DFT-r2SCAN run on Ge2MoN4 (space group P63/mmc, No. 194) finished: volume of the unit cell = 160.4 Å³, number of formula units Z = 2, volume per atom = 11.46 Å³